| Compound | Symmetry | Case | Method | Remark | Result |
|---|---|---|---|---|---|
| Pb$_4$AuPt$_2$ | No. 166 | - | r2SCAN | - | density 13.63 g/cc; ΔE vs. competing phases -7 meV atom⁻¹; cohesion energy 3.95 eV per atom; D(E$_F$) 0.38 per eV per atom |
| monolayer ZrSe3 on Pt(110) | - | - | r²SCAN+rVV10 | the sheet didn't stay whole | energy per unit area to separate the interface into unrelaxed slabs 2.21 J/m2; vertical distance between the monolayer and the surface 2.40 angstrom; contact work function 5.61 eV; ΔE$_{vac}$ on adding the sheet -0.617 eV |
| double perovskite TaLuCa$_2$O$_6$ | - | - | r2SCAN | - | heat of formation -3.48 eV per atom |
| PtIr$_2$B$_2$ | No. 139 | - | r2SCAN | - | Ir 5d electron count per atom (filled states) 7.7; DOS-weighted average of E − E$_F$ over occupied Ir 5d states -4.02 eV; Pt 5d electron count per atom (filled states) 9.0; DOS-weighted average of E − E$_F$ over occupied Pt 5d states -3.35 eV; B 2p electron count per atom (filled states) 2.4; DOS-weighted average of E − E$_F$ over occupied B 2p states -6.34 eV |
| B$_3$P$_2$Sb | No. 156 | (0001) in-plane biaxial strain of -0.5% | PBEsol | - | energy difference ΔE with respect to the unstrained lattice 0.789 meV atom⁻¹; avg. in-plane stress (+ = tension) -1.836 GPa |
| TiCs$_2$Cl$_4$IBr | No. 107 | - | r2SCAN | - | mean atomic volume 33.8 Å^3/atom |
| TaMg$_2$LaN$_4$ | No. 31 | calculated at 600 K | r2SCAN | - | κ$_{ph}$ ∥ a 6.0 W m⁻¹ K⁻¹; κ$_L$ along b 2.7 W m⁻¹ K⁻¹; lattice thermal conductivity along the c axis 3.9 W m⁻¹ K⁻¹ |
| Zn$_3$Ni$_2$La(21$\bar{3}$0) surface | No. 191 | without spin polarization | r2SCAN | - | surface energy γ 1.31 J/m2 |
| Cu$_2$SiSTeSe | No. 4 | - | r2SCAN | - | lowest optical phonon frequency at Γ (imaginary shown as negative) 53.15 cm⁻¹ |
| U$_2$SbTe | No. 166 | - | r²SCAN+rVV10 | - | heat of formation -0.79 eV per atom |
| C6H4N2O | P21/c | - | r²SCAN+rVV10 | - | average net Bader charge per C atom 0.32 e; average net Bader charge per H atom 0.16 e; average net Bader charge per O atom -0.61 e; average net Bader charge per N atom -0.97 e |
| MgCd2S3 | Cmc21 | electrons | HSE06 with spin–orbit coupling | - | maximum power factor divided by relaxation time at 300 K 1.9 ×10¹⁰ W/(m K² s); maximum power factor divided by relaxation time at 600 K 5.3 ×10¹⁰ W/(m K² s); maximum power factor divided by relaxation time at 900 K 9.4 ×10¹⁰ W/(m K² s) |